DFT results

At the PBEsol level, MnFe₂ (P3̄m1) shows a volume of the unit cell of 64.16 Å³, a number of atoms in the cell of 6 and a volume per atom of 10.69 Å³.

According to PBE+D3(BJ), CuAlCl₂Br₂ (Cm) has a unit-cell volume of 278.9 Å³, a number of formula units Z of 2 and a volume per atom of 23.25 Å³.

At the r²SCAN level, Zn2WO5 (P21212) shows a cell volume (32 atoms) of 378.6 Å³.

At the r2SCAN+rVV10 level, LaRh₃Ge₂ (P6/mmm) shows a conventional cell volume (6 atoms) of 103.9 Å³.

According to PBEsol, Mn₄CoPtNi₄ (P4/m) (remark: not the ground state) has a conventional cell volume (Z = 1) of 116.5 Å³ and a volume per atom of 11.65 Å³.

At the r2SCAN0 level, ordered Cs₀.₆Li₀.₄F (Amm2) shows a volume of the conventional unit cell of 419.0 Å³ and a number of atoms in the cell of 20.

At the HSE06 level, Mg₆Pd₂Al (P3̄m1) shows a unit cell volume (9 atoms) of 163.9 Å³.

At the PBEsol level, Y₆Au₅Sn (Cmmm) shows a cell volume V (Z = 2) of 550.8 Å³.

At the r2SCAN+rVV10 level, Cu₂SiS₃ (Cmc2₁) shows a volume of the unit cell of 414.0 Å³, a number of atoms in the cell of 24 and a volume per atom of 17.25 Å³.

According to r2SCAN+D4, demicheleite-(Br) (BiSBr) (Pnma) has a volume of the unit cell (Z = 4) of 332.8 Å³ and a volume per atom of 27.73 Å³.

According to r²SCAN, SrAu₉Zn₃ (C2/m) has a cell volume of 472.2 Å³, a number of atoms in the cell of 26 and a volume per atom of 18.16 Å³.

At the r²SCAN level, Sr2AuO2Br (R-3m) shows a cell volume (hexagonal axes) of 417.4 Å³ and a number of formula units Z of 3.

At the r2SCAN+rVV10 level, Co₂TeSe₃ (C2/m) shows a volume of the unit cell of 455.3 Å³ and a number of formula units Z of 4.

At the PBEsol level, cubic KAlO₂ shows a cell volume of 514.1 Å³ and a number of formula units Z of 8.

According to HSE06, La2SnO (P4/nmm) has a unit-cell volume (Z = 2) of 244.2 Å³.

At the r²SCAN level, ordered Hf₁.₅Zr₀.₅Pd (P4mm) shows a volume of the conventional unit cell (6 atoms) of 116.7 Å³.